Simulation summary

## TaMoO5 in C2/c
G0W0@HSE06 results
minimum spin-conserving direct band gap (HSE06+G0W0): 1.82 eV
splitting between majority- and minority-spin conduction band edges in HSE06-based G0W0: 0.29 eV
HSE06+G0W0 band gap: 1.76 eV
valence band edge spin splitting (HSE06+G0W0): 1.35 eV